Calculated properties

Compound & Space group & System & Theory & Remark & Result \\
\hline
Sn2Be2As3P & C2 & self-localized electron & r2SCAN & no self-trapped carrier was found & polaron self-trapping energy 0.00 eV \\
La2MgSb4 & P-4m2 & - & r²SCAN+rVV10 & - & shear modulus of elasticity 30.1 GPa; tensile modulus 76.4 GPa; Poisson's ratio ν 0.27; crystallographic density Dx 6.13 g/cm³; bulk modulus B 53.2 GPa; A^U 0.50 \\
fcc Pt(110)/trigonal La2O3(0001), lattice match 3 & - & - & r²SCAN+rVV10 & - & shortest interatomic distance across the interface 2.07 Å; interfacial dipole 1.53 eV \\
Sc2BaSe4 & Cmcm & - & r²SCAN+rVV10 & - & unsigned quadrupole coupling constant (QCC) of Sc 15.4 MHz; highest ν_NQR(Sc) 3.26 MHz \\
Nd2CoS2O14Te2 & P-1 & - & r²SCAN+U & - & vibrational free energy F_vib at T = 50 K 78 meV per atom; vibrational free energy F_vib at T = 100 K 76 meV per atom; vibrational free energy F_vib at T = 200 K 65 meV per atom; vibrational free energy F_vib at T = 298 K 47 meV per atom; vibrational free energy F_vib at T = 600 K -42 meV per atom; vibrational free energy F_vib at T = 1000 K -212 meV per atom \\
cubic ZnSe & - & vacancy-vacancy pair (V_{Se}–V_{Se}) & HSE06 & shallow levels aren't counted & highest stable charge state 4 e; lowest stable charge state 0 e \\
In7Pd4Ba3 & C2/m & - & r2SCAN & - & Drude plasma energy ħΩ_p 3.14 eV; r.m.s. Fermi speed 4.67 ×10⁵ m/s; interconnect figure of merit ρλ 25.5 ×10⁻¹⁶ Ω m²; minimum plasma frequency 2.34 eV; maximum Drude plasma frequency 4.08 eV; ρλ along the most favorable axis 15.5 ×10⁻¹⁶ Ω m² \\
chalcopyrite BeSiN2 & I-42d & - & r²SCAN with HSE06 band edges & - & p-type doping limit above the VBM 1.64 eV; depth of the n-type pinning level below EC -0.02 eV \\
Ag2Au & Immm & - & LAK & - & calculated bandgap 0.00 eV \\
Hf & Im-3m & - & r2SCAN & - & L* (CIELAB colour) 67; a* 13; CIELAB b* (+ yellow, − blue) 9; chroma (C*ab) 16 \\
PdTeO3 & C2/m & - & HSE06 & - & calculated bandgap 1.76 eV \\
Zn4SeS3 & R3m & F on S's site, site 3a at 0 0 0.56 & r²SCAN with HSE06 band edges & - & transition level ε(1+/1-) measured from the VBM 2.00 eV; transition level ε(1+/1-) measured down from the CBM 0.72 eV \\
ZnSr2AsP & Cmc2_1 & - & r²SCAN+rVV10 and r²SCAN & - & 44 component of the elastic stiffness tensor in Voigt notation 26.5 GPa; 55 component of the elastic stiffness tensor in Voigt notation 39.8 GPa; 66 component of the elastic stiffness tensor in Voigt notation 40.0 GPa \\
AlKGeO4 & P6_3 & - & r2SCAN & - & ΔEf -2.47 eV/atom \\
Ba2Sr2BiSbO & I4mm & - & GW (G0W0 from r²SCAN) & - & calculated bandgap 1.42 eV \\
Ho3NSe3 & C2/c & - & r2SCAN & - & hole mass along an axis tilted 3° from [10−1] 0.33 mₑ; hole mass along an axis tilted 8° from [101] 1.1 mₑ; b-axis hole effective mass 1.2 mₑ \\
AlGaBaSe4 & P4/nbm & - & r2SCAN & without LO-TO splitting & top zone-centre optical mode 397 1/cm \\
amorphous Sn0.7Si0.21Ga0.09O1.955 & - & - & r²SCAN+rVV10 & a learned potential made the glass & glass-limit thermal conductivity at 300 K from Cahill's formula 0.93 W m-1 K-1; Cahill minimum lattice thermal conductivity κ_min at high temperature 1.0 W m-1 K-1; longitudinal wave velocity 4.94 km s⁻¹; transverse elastic wave velocity 2.66 km s⁻¹ \\
GaZn2RhSr & P4/mmm & - & r2SCAN & - & mean net atomic charge of Sr from Bader analysis 1.40 e; mean net atomic charge of Rh from Bader analysis -1.22 e; mean net atomic charge of Zn from Bader analysis -0.06 e; mean net atomic charge of Ga from Bader analysis -0.06 e \\
SrLi4N2 & I4_1/amd & at 300 K & r2SCAN & - & median group velocity of heat-carrying phonons along the direction of lowest thermal conductivity 3.0 km s⁻¹; median heat-carrier lifetime in the least thermally conductive direction 20 ps \\
Mo2InLaO8 & P-3m1 & - & r²SCAN+U & - & unsigned quadrupole coupling constant (QCC) of In 83.8 MHz; highest ν_NQR(In) 14.0 MHz; principal component of the electric field gradient at the molybdenum site 0.121 ×10²¹ V/m²; ηQ(Mo) 0.00; unsigned quadrupole coupling constant (QCC) of Mo 0.064 MHz; highest ν_NQR(Mo) 0.019 MHz \\
Ta6MoPd & I4/mmm & - & r2SCAN & - & first-neighbor distance r(Ta–Mo) 2.80 Å; first-neighbor distance r(Ta–Pd) 2.80 Å; first-neighbor distance r(Ta–Ta) 2.83 Å \\
V2SnO6 & P4_2/mnm & - & HSE06 & - & calculated bandgap 2.41 eV \\
tetragonal InGaP2(100) [zincblende (110)] grown on perovskite CaSnO3(001) & - & - & r²SCAN+rVV10 with HSE06 band edges & - & ΔEv (film relative to the substrate) 2.54 eV; ΔEc (film relative to the substrate) 0.108 eV \\
BaCdSnP2 & R-3m & temperature: 600, bands: hse06, carriers: holes, doping: 19 & perturbation theory (r²SCAN) & - & high-frequency dielectric constant used as input to AMSET 14.5 \\
Ca5Nb4O15 & P-3c1 & - & HSE06 & - & calculated minimum direct band gap 4.25 eV; calculated electronic band gap Eg with SOC included 4.22 eV \\
RuNa2O3 & C2/m & - & PBEsol+DMFT at 600 K & - & magnetic-ion contribution to the states at the poorer edge of the DMFT gap (0 if there is no gap or a wide band sets it) 0.00 % \\
Zn5SeS4 & I-4m2 & Se-on-Zn antisite defect, site 4e at 0 0 0.2 & r²SCAN with HSE06 band edges & - & zero-phonon energy for hole capture at a centre of charge -1 2.10 eV; reorganization energy for hole capture by the q = -1 defect 1.08 eV; emission peak energy for radiative hole capture in charge state -1 1.02 eV; PL FWHM (300 K, hole capture, initial charge -1) 0.56 eV \\
AlGaCu2Se4 & I-4 & - & r2SCAN & - & refractive index for light polarized perpendicular to the c axis 2.848; index of refraction for c-polarized light 2.848 \\
AsTe2 & C2/m & -3% uniaxial strain along [100], other dimensions held & rev-vdW-DF2 & - & E_strained − E_unstrained 6.581 meV per atom; stress along the uniaxial loading direction (positive for tension) -2.282 GPa \\
AlCo4Ti5 & P4/mmm & -3% biaxial strain in the (110) plane, other dimensions held & PBEsol & - & maximum atom-resolved spin moment 0.495 μ_B; mean biaxial stress (tension positive) -12.32 GPa \\
YCo3Cu2 & P6/mmm & - & r²SCAN+SOC & - & Co orbital magnetic moment (spin quantization axis along c) 0.067 μ_B; orbital moment of Co for a-axis magnetisation 0.065 μ_B \\